DFT results

AlInP2(001) [zincblende (100)]/tetragonal ZrO2(001) by r2SCAN+rVV10 → work of separation 0.47 J/m², shortest distance across 2.24 Å, interface dipole 0.09 eV
I-42d AgInSe2(103) on I-42d CuAlTe2(103), fit 2 by r2SCAN+rVV10 with dielectric-dependent hybrid r2SCAN band edges (remark: not checked against measurements) → valence offset (film less substrate) -0.57 eV, conduction offset (film less substrate) -1.76 eV
CeLiOTe (P4/nmm, tetragonal) by r²SCAN → mean Bader charge (Li) 0.87 e, mean Bader charge (Ce) 2.01 e, mean Bader charge (O) -1.34 e, mean Bader charge (Te) -1.53 e
CoPd5P (P4/mmm) by r²SCAN → volume 14.6 Å³/atom
ordered AgInTe0.5Se1.5 (C2, monoclinic) by r2SCAN + spin-orbit coupling (remark: The undoped crystal's own electrons and holes change the coefficient by 10 μV/K or more up to 10¹⁸ per cm³ at 600 K and up to 10¹⁹ at 900 K, and the second set's often at heavier doping and lower temperature too. Those values, of which some even have their sign reversed, hang on the gap, and on giving electrons and holes the same relaxation time. r2SCAN usually makes a gap too narrow. HSE06 gives these bands a gap of 0.85 eV) → undoped Seebeck coefficient with scattering by density of states (300 K) -624 μV/K, undoped Seebeck coefficient with scattering by density of states (600 K) -301 μV/K, undoped Seebeck coefficient with scattering by density of states (900 K) -192 μV/K
BaSrHfZrO6 (F-43m) by r²SCAN (remark: has imaginary modes) → most imaginary phonon frequency -131 cm-1, highest phonon frequency 836 cm-1
Pd4Ti2ZrAs4 (Pm, monoclinic) by r²SCAN → resistivity times mean free path along worst axis 148 ×10⁻¹⁶ Ω m²
Ni4YAs2 (R-3m, rhombohedral) by r²SCAN → reflectance (450 nm) 39 %, reflectance (550 nm) 48 %, reflectance (633 nm) 52 %, reflectance (650 nm) 51 %
Au3Cu2 (Immm) by GGA-PBEsol → lowest optical phonon at the zone centre (negative if imaginary) 64.42 cm⁻¹
tetragonal chalcocite (copper(I) sulfide), Er substituting for Cu by r2SCAN with HSE06 band edges (remark: further charges may be stable) → emission width at 300 K (hole capture at charge 0) 0.22 eV
HgCu2GeSeS3 (Cm, monoclinic), electron self-trapping by r²SCAN (remark: no self-trapped carrier was found) → trapping energy 0.00 eV
ZrBa3F10 (Cmcm, orthorhombic) by r2SCAN shifted to the HSE06 gap → refractive index at long wavelengths 1.55, electronic permittivity 2.40, refractive index at 589 nm 1.56, birefringence at long wavelengths 0.020, birefringence at 589 nm 0.021, Abbe number 91
InMn8Nb3 (Cm, monoclinic) by r²SCAN → log moment slope with log volume 1.60, hydrostatic bulk modulus 88.9 GPa
Ce2N2Se (P-3m1), at 600 K by r²SCAN → lattice thermal conductivity 6.0 W/(m K), isotopically pure lattice thermal conductivity 6.0 W/(m K), lattice thermal conductivity in 100 nm grains 4.4 W/(m K), lattice thermal diffusivity 2.8 mm²/s, isochoric heat capacity 2.14 MJ/(m³ K), heat capacity weighted anharmonic linewidth percent of frequency 3.1
CaLaMo2O6 (Pm) by r2SCAN+U → energy of formation -2.79 eV/atom
AcNa4O4 (C2/m, monoclinic) by r²SCAN → magnetisation 0.077 T, spin polarisation at Fermi level -100 %